| Formula | Symmetry | Case | Method | Remark | Result |
|---|---|---|---|---|---|
| Mn₂Al₃ | P4₁32, No. 213 | at 300 K | r²SCAN | - | median free path of the heat carriers 24 nm; median group velocity v_g of the heat carriers 3.4 km s⁻¹; median heat-carrier lifetime 5.8 ps |
| Ni3Ti-type TiPt₃ | - | - | r²SCAN | - | imaginary dielectric function ε_2 (interband only) at 0.5 eV 44; imaginary dielectric function ε_2 (interband only) at 0.75 eV 34; imaginary dielectric function ε_2 (interband only) at 1 eV 41; imaginary dielectric function ε_2 (interband only) at 1.25 eV 37; imaginary dielectric function ε_2 (interband only) at 1.5 eV 31; imaginary dielectric function ε_2 (interband only) at 2 eV 40 |
| HgZn2S3 | P3m1 | (11-20) surface, 5.8 Å film | r²SCAN | - | computed bandgap 2.1 eV |
| CoZrF6 | R-3 | - | HSE | - | computed bandgap 4.9 eV |
| ordered In₀.₂Ga₀.₈P₀.₄As₀.₆ | Imm2, No. 44 | -1% uniaxial strain along [010] | HSE | - | unit-cell parameter a 4.000 Å; unit-cell parameter b 19.89 Å; cell length c 5.681 Å; volumetric mass density 5.000 g/cm3; nearest-neighbor distance averaged over all atoms 2.414 Å; min. As–1NN distance 2.442 Å |
| ZrTi₂Fe₂Rh₃Sn₃ | P3m1, No. 156 | - | r²SCAN | - | bulk modulus 154 GPa |
| TlRhF6 | R-3 | - | N12 | doubtful | mean electronic dielectric constant ε_∞ 4.920; directionally averaged long-wavelength refractive index 2.218 |
| B1 NdTe | - | - | r2SCAN+rVV10 | - | CIELAB lightness 50; a* 24; colour coordinate b* 12; C*_ab 27 |
| Sr2EuFeO5 | Fmmm | - | r2SCAN+U shifted to the HSE06 gap | - | computed optical absorption onset relative to E_g 0.00 eV; E_onset (direct absorption, α = 10/μm) 2.37 eV; α at 589 nm (direct transitions only) 0.00 per μm; ideal PCE at 0.5 μm absorber thickness (direct transitions only) 18.6 % |
| KRuCl4 | P-1 | - | r2SCAN+rVV10 | - | Ru NQCC (absolute value) 199 MHz; highest ν_NQR(Ru) 59.6 MHz |
| orthorhombic URe₂ | - | +1% biaxial strain in the (001) plane | MACE-MPA-0 (machine-learned potential) | - | strain energy 3.548 meV atom⁻¹; average in-plane stress (σ_xx + σ_yy)/2 (tensile > 0) 3.093 GPa |
| UWN₄ | P4/mmm, No. 123 | +1% biaxial strain in the (001) plane | r²SCAN | - | lattice strain Δd/d_0 of the (001) planes -0.472 % |
| MgBeSe₂ | I-42d, No. 122 | (101) face, terminated by half a plane of Se over Mg, from the bulk band edges | HSE | - | VBM depth below vacuum 6.5 eV |
| Ba₂RuH₆ | Fm-3m, No. 225 | - | r²SCAN | - | Ba 5p orbital occupancy per atom 6.0; centroid of the occupied Ba 5p PDOS (E_VBM = 0) -12.43 eV; Ru 4d orbital occupancy per atom 7.7; centroid of the occupied Ru 4d PDOS (E_VBM = 0) -1.00 eV; H 1s orbital occupancy per atom 1.3; centroid of the occupied H 1s PDOS (E_VBM = 0) -2.86 eV |
| AgHg₂GaS₂Se₂ | Cm, No. 8 | - | r²SCAN | - | E_f -0.3 eV per atom |
| La₂PdAg₂Bi₄ | P4/mmm, No. 123 | - | r2SCAN+rVV10 | - | computed bandgap 0.0 eV |
| Ru₃Co₃Ni | I4mm, No. 107 | -1.5% biaxial strain in the (001) plane | GGA-PBEsol | - | net magnetic moment μ 0.5 μB/atom |
| Co₈As | I4/mmm, No. 139 | - | r²SCAN | - | rigidity modulus 71 GPa; E 186 GPa |
| Mn₂W₅ | C2/m, No. 12 | on the lattice of V2W5 | r²SCAN | - | nearest-neighbor distance averaged over all atoms 2.674 Å; average Mn-site bond length (8 nearest neighbors) 2.701 Å |
| WCoNi₂Si₅ | Imm2, No. 44 | - | SCAN | doubtful: it includes the strain energy of another functional's geometry | E_f -0.2 eV per atom |
| Mn₂Pd₅Sn | Pbam, No. 55 | - | r²SCAN | - | bulk modulus 150 GPa |
| BaMg₃(CO₃)₄ | R32, No. 155 | - | r²SCAN | - | in-plane (ab) hole effective mass 8.7 m0 |
| Ho2Ni12P7 | P-6 | - | r²SCAN | - | unscreened free-carrier plasma energy ħω_p 1.92 eV; lowest of the three principal unscreened plasma energies 1.22 eV; lowest plasmon energy ħω_pl 19.93 eV; negative of the ratio of the real to the imaginary part of the permittivity at 633 nm 0.01; opaque-surface solar absorptance α_sol 46 %; daylight transmission at 10 nm thickness 33 % |
| 1T-PdSe₂ | P-3m1, No. 164 | - | BEEF-vdW | - | softest optical mode frequency at q = 0 (negative if unstable) 116.3 cm⁻¹ |